Computed values

CsCuCl3 (space group Pbcn) / DFT (PBE) / unit-cell volume 613.6 Å³ / number of atoms in the cell 20
In (space group R-3m) / HSE12s / unit-cell volume (hexagonal axes, 36 atoms) 1190 Å³
Si2GeSn (space group R3m, rhombohedral) / GFN1-xTB (tight binding) / unit-cell volume (hexagonal axes) 295.0 Å³ / number of formula units Z 3
SrLi2SiO4 (space group I-42m, tetragonal) / SevenNet-l3i5 (machine-learned potential) / unit-cell volume (16 atoms) 184.4 Å³
Pt2LaSr7 (space group C2, monoclinic) / DFT (r2SCAN) / unit-cell volume 903.6 Å³ / number of atoms in the cell 20
AlBNP (space group P-6m2, hexagonal) / PBE+D3(BJ) / unit-cell volume (Z = 1) 56.03 Å³
PbGeO4 (space group I-4, tetragonal) / DFT (r2SCAN) / unit-cell volume 224.4 Å³ / number of atoms in the cell 12
ThMgBr6 (space group P-31m, trigonal) / r²SCAN+D3(BJ) / unit-cell volume 276.1 Å³ / number of formula units Z 1
InP (space group Cmc2_1, orthorhombic) / rMS-RPBEl / unit-cell volume 210.4 Å³ / number of atoms in the cell 8
YAlO3 (space group Pnma) / MACE-MPA-0 (machine-learned potential) / unit-cell volume 209.6 Å³ / number of atoms in the cell 20
Pb2Cd2SbP3 (space group C2, monoclinic) / r²SCAN+rVV10 / unit-cell volume 460.2 Å³ / number of atoms in the cell 16
Al3RhSc6 (space group P2_1/m, monoclinic) / DFT (r2SCAN) / unit-cell volume (Z = 2) 396.2 Å³